Nb$_2$CSe (space group No. 194) by DFT (r2SCAN) => orbital-resolved DOS at E$_F$ for Nb 4d (eV⁻¹ per Nb atom) 0.74, orbital-resolved DOS at E$_F$ for C 2p (eV⁻¹ per C atom) 0.078, orbital-resolved DOS at E$_F$ for Se 4p (eV⁻¹ per Se atom) 0.12
Co$_3$Ti (space group No. 166) by DFT (r2SCAN) => orbital-resolved DOS at E$_F$ for Ti 3d (eV⁻¹ per Ti atom) 0.42, orbital-resolved DOS at E$_F$ for Co 3d (eV⁻¹ per Co atom) 0.78
Ti4TaRu (space group C2/m) by DFT (r2SCAN) => orbital-resolved DOS at E$_F$ for Ti 3d (eV⁻¹ per Ti atom) 1.10, orbital-resolved DOS at E$_F$ for Ta 5d (eV⁻¹ per Ta atom) 0.75, orbital-resolved DOS at E$_F$ for Ru 4d (eV⁻¹ per Ru atom) 0.17
Mn$_4$Nb$_3$B$_7$ (space group No. 63) by DFT (r2SCAN) => orbital-resolved DOS at E$_F$ for Nb 4d (eV⁻¹ per Nb atom) 0.46, orbital-resolved DOS at E$_F$ for Mn 3d (eV⁻¹ per Mn atom) 0.75, orbital-resolved DOS at E$_F$ for B 2p (eV⁻¹ per B atom) 0.089
molybdenum ditelluride (space group No. 12) by r2SCAN+rVV10 => orbital-resolved DOS at E$_F$ for Mo 4d (eV⁻¹ per Mo atom) 0.26, orbital-resolved DOS at E$_F$ for Te 5s (eV⁻¹ per Te atom) 0.002, orbital-resolved DOS at E$_F$ for Te 5p (eV⁻¹ per Te atom) 0.21
Y$_3$AsS$_2$ (space group No. 71) by DFT (r2SCAN) => orbital-resolved DOS at E$_F$ for Y 4d (eV⁻¹ per Y atom) 0.63, orbital-resolved DOS at E$_F$ for As 4s (eV⁻¹ per As atom) 0.004, orbital-resolved DOS at E$_F$ for As 4p (eV⁻¹ per As atom) 0.095, orbital-resolved DOS at E$_F$ for S 3p (eV⁻¹ per S atom) 0.069
InAg$_6$Cl$_{12}$ (space group No. 148) by r2SCAN+rVV10 => orbital-resolved DOS at E$_F$ for Ag 4d (eV⁻¹ per Ag atom) 0.38, orbital-resolved DOS at E$_F$ for In 5s (eV⁻¹ per In atom) 0.002, orbital-resolved DOS at E$_F$ for In 5p (eV⁻¹ per In atom) 0.003, orbital-resolved DOS at E$_F$ for Cl 3p (eV⁻¹ per Cl atom) 0.27
Zn$_2$MgBa$_8$ (space group No. 12) by DFT (r2SCAN) => orbital-resolved DOS at E$_F$ for Ba 5d (eV⁻¹ per Ba atom) 0.92, orbital-resolved DOS at E$_F$ for Zn 3d (eV⁻¹ per Zn atom) 0.004
AlGaRu$_2$ (space group No. 123) by DFT (r2SCAN) => orbital-resolved DOS at E$_F$ for Ru 4d (eV⁻¹ per Ru atom) 1.41, orbital-resolved DOS at E$_F$ for Ga 4s (eV⁻¹ per Ga atom) 0.010, orbital-resolved DOS at E$_F$ for Ga 4p (eV⁻¹ per Ga atom) 0.14, orbital-resolved DOS at E$_F$ for Al 3p (eV⁻¹ per Al atom) 0.13
CuV$_2$ (space group No. 11) by DFT (r2SCAN) => orbital-resolved DOS at E$_F$ for V 3d (eV⁻¹ per V atom) 0.75, orbital-resolved DOS at E$_F$ for Cu 3d (eV⁻¹ per Cu atom) 0.12
Ir$_6$YbSi$_4$ (space group No. 187) by DFT (r2SCAN) => orbital-resolved DOS at E$_F$ for Yb 5d (eV⁻¹ per Yb atom) 0.25, orbital-resolved DOS at E$_F$ for Yb 4f (eV⁻¹ per Yb atom) 3.87, orbital-resolved DOS at E$_F$ for Ir 5d (eV⁻¹ per Ir atom) 0.40, orbital-resolved DOS at E$_F$ for Si 3p (eV⁻¹ per Si atom) 0.13
CuIr$_3$Ti$_4$ (space group No. 69) by DFT (r2SCAN) => orbital-resolved DOS at E$_F$ for Ti 3d (eV⁻¹ per Ti atom) 0.96, orbital-resolved DOS at E$_F$ for Ir 5d (eV⁻¹ per Ir atom) 0.32, orbital-resolved DOS at E$_F$ for Cu 3d (eV⁻¹ per Cu atom) 0.089
Sn$_4$GaMg$_5$ (space group No. 123) by DFT (r2SCAN) => orbital-resolved DOS at E$_F$ for Ga 4s (eV⁻¹ per Ga atom) 0.10, orbital-resolved DOS at E$_F$ for Ga 4p (eV⁻¹ per Ga atom) 0.55, orbital-resolved DOS at E$_F$ for Sn 5s (eV⁻¹ per Sn atom) 0.076, orbital-resolved DOS at E$_F$ for Sn 5p (eV⁻¹ per Sn atom) 0.47
Ta5FeRu6 (space group Immm) by DFT (r2SCAN) => orbital-resolved DOS at E$_F$ for Ta 5d (eV⁻¹ per Ta atom) 0.35, orbital-resolved DOS at E$_F$ for Fe 3d (eV⁻¹ per Fe atom) 0.59, orbital-resolved DOS at E$_F$ for Ru 4d (eV⁻¹ per Ru atom) 0.35
Cu$_9$ZrMg$_2$ (space group No. 166) by DFT (r2SCAN) => orbital-resolved DOS at E$_F$ for Zr 4d (eV⁻¹ per Zr atom) 1.89, orbital-resolved DOS at E$_F$ for Cu 3d (eV⁻¹ per Cu atom) 0.14
Ta$_4$MnS$_8$ (space group No. 194) by DFT (r2SCAN) => orbital-resolved DOS at E$_F$ for Mn 3d (eV⁻¹ per Mn atom) 0.18, orbital-resolved DOS at E$_F$ for Ta 5d (eV⁻¹ per Ta atom) 0.81, orbital-resolved DOS at E$_F$ for S 3p (eV⁻¹ per S atom) 0.12
IrLuBa$_2$O$_6$ (space group No. 225) by DFT (r2SCAN) => orbital-resolved DOS at E$_F$ for Ba 5d (eV⁻¹ per Ba atom) 0.056, orbital-resolved DOS at E$_F$ for Lu 5d (eV⁻¹ per Lu atom) 0.093, orbital-resolved DOS at E$_F$ for Lu 4f (eV⁻¹ per Lu atom) 0.024, orbital-resolved DOS at E$_F$ for Ir 5d (eV⁻¹ per Ir atom) 1.63, orbital-resolved DOS at E$_F$ for O 2p (eV⁻¹ per O atom) 0.18
LaNiIrGe2 (space group P4/nmm) by DFT (r2SCAN) => orbital-resolved DOS at E$_F$ for La 5d (eV⁻¹ per La atom) 0.50, orbital-resolved DOS at E$_F$ for La 4f (eV⁻¹ per La atom) 0.057, orbital-resolved DOS at E$_F$ for Ni 3d (eV⁻¹ per Ni atom) 0.38, orbital-resolved DOS at E$_F$ for Ir 5d (eV⁻¹ per Ir atom) 0.27, orbital-resolved DOS at E$_F$ for Ge 4s (eV⁻¹ per Ge atom) 0.031, orbital-resolved DOS at E$_F$ for Ge 4p (eV⁻¹ per Ge atom) 0.22
Co$_3$ScGe$_2$ (space group No. 12) by DFT (r2SCAN) => orbital-resolved DOS at E$_F$ for Sc 3d (eV⁻¹ per Sc atom) 0.38, orbital-resolved DOS at E$_F$ for Co 3d (eV⁻¹ per Co atom) 0.52, orbital-resolved DOS at E$_F$ for Ge 4s (eV⁻¹ per Ge atom) 0.019, orbital-resolved DOS at E$_F$ for Ge 4p (eV⁻¹ per Ge atom) 0.19
Pd$_3$ZrMg$_2$ (space group No. 123) by DFT (r2SCAN) => orbital-resolved DOS at E$_F$ for Zr 4d (eV⁻¹ per Zr atom) 1.09, orbital-resolved DOS at E$_F$ for Pd 4d (eV⁻¹ per Pd atom) 0.19
Rh$_4$YCa (space group No. 216) by DFT (r2SCAN) => orbital-resolved DOS at E$_F$ for Ca 3d (eV⁻¹ per Ca atom) 0.11, orbital-resolved DOS at E$_F$ for Y 4d (eV⁻¹ per Y atom) 0.23, orbital-resolved DOS at E$_F$ for Rh 4d (eV⁻¹ per Rh atom) 0.84
Sn$_{12}$Pd$_4$Sr (space group No. 204) by DFT (r2SCAN) => orbital-resolved DOS at E$_F$ for Sr 4d (eV⁻¹ per Sr atom) 0.30, orbital-resolved DOS at E$_F$ for Pd 4d (eV⁻¹ per Pd atom) 0.097, orbital-resolved DOS at E$_F$ for Sn 5s (eV⁻¹ per Sn atom) 0.042, orbital-resolved DOS at E$_F$ for Sn 5p (eV⁻¹ per Sn atom) 0.48
Sr$_6$P$_3$F (space group No. 36) by r2SCAN+rVV10 => orbital-resolved DOS at E$_F$ for Sr 4d (eV⁻¹ per Sr atom) 0.34, orbital-resolved DOS at E$_F$ for P 3p (eV⁻¹ per P atom) 0.13, orbital-resolved DOS at E$_F$ for F 2p (eV⁻¹ per F atom) 0.029
Ag2Zn3Al7 (space group P2/m) by DFT (r2SCAN) => orbital-resolved DOS at E$_F$ for Ag 4d (eV⁻¹ per Ag atom) 0.053, orbital-resolved DOS at E$_F$ for Zn 3d (eV⁻¹ per Zn atom) 0.011, orbital-resolved DOS at E$_F$ for Al 3p (eV⁻¹ per Al atom) 0.29
Zr3NiIr2ZnIn2 (space group Amm2) by DFT (r2SCAN) => orbital-resolved DOS at E$_F$ for Zr 4d (eV⁻¹ per Zr atom) 0.78, orbital-resolved DOS at E$_F$ for Ni 3d (eV⁻¹ per Ni atom) 0.56, orbital-resolved DOS at E$_F$ for Ir 5d (eV⁻¹ per Ir atom) 0.43, orbital-resolved DOS at E$_F$ for Zn 3d (eV⁻¹ per Zn atom) 0.011, orbital-resolved DOS at E$_F$ for In 5s (eV⁻¹ per In atom) 0.027, orbital-resolved DOS at E$_F$ for In 5p (eV⁻¹ per In atom) 0.51
VIrSi (space group Pnma) by DFT (r2SCAN) => orbital-resolved DOS at E$_F$ for V 3d (eV⁻¹ per V atom) 0.13, orbital-resolved DOS at E$_F$ for Ir 5d (eV⁻¹ per Ir atom) 0.038, orbital-resolved DOS at E$_F$ for Si 3p (eV⁻¹ per Si atom) 0.019